PtK$_{2}$Se$_{2}$ (space group No. 71), temperature: 300; Boltzmann equation in PET-MAD, on a structure that the potential relaxed and DFT didn't; share of the lattice thermal conductivity that is tunnelling between modes at 300 K by the Boltzmann equation in a learned potential: 3 %; share of the heat-carrying phonons' scattering that is by four-phonon collisions at 300 K by the Boltzmann equation in a learned potential: 12 %; free path beyond which half of the heat is carried at 300 K by the Boltzmann equation in a learned potential: 22.4 nm
AlFeSc$_{2}$Si (space group No. 26); r2SCAN; density: 3.88 g/cm³; energy above competing phases: 155 meV/atom; cohesive energy: 4.64 eV/atom; states at Fermi level: 0.64 per eV per atom
Cs2NiP2 (space group Cmcm); PBE; density: 4.14 g/cm³; energy above competing phases: -41 meV/atom; cohesive energy: 3.11 eV/atom
ReWC (space group No. 156); r2SCAN; density: 17.52 g/cm³; energy above competing phases: 419 meV/atom; cohesive energy: 7.41 eV/atom; states at Fermi level: 0.60 per eV per atom
VZrC$_{2}$ (space group No. 123); PBEsol; elastic Debye temperature: 793.2 K
Mg$_{2}$KRbF$_{6}$ (space group No. 225); PET-OMAD-S (machine-learned potential); volume: 13.1 Å³/atom
Fe2PdPt (space group P4/mmm); r2SCAN; energy of formation: -0.24 eV/atom
rhombohedral perovskite TiBaO$_{3}$; LDA, of the electrons alone, at long wavelengths; refractive index: 2.498; birefringence: 0.062; vs experimental value: TiBaO3 (P4mm): refractive index = 2.49 (at 514 nm), size of the birefringence = 0.07 (single crystal)
Li2MgPb3 (space group Cmmm); r2SCAN; density: 7.74 g/cm³; energy above competing phases: 8 meV/atom; cohesive energy: 2.47 eV/atom; states at Fermi level: 0.32 per eV per atom
Y$_{2}$H$_{3}$ (space group No. 132); r²SCAN with the coupling to phonons; Sommerfeld coefficient γ in r2SCAN: 5.26 mJ/(mol K²)
PdCaAs (space group No. 187); r2SCAN; density: 5.78 g/cm³; energy above competing phases: -31 meV/atom; cohesive energy: 4.08 eV/atom; states at Fermi level: 0.42 per eV per atom
HfSe2 (space group P21/c); PET-OMAD-S (machine-learned potential); bulk modulus: 59 GPa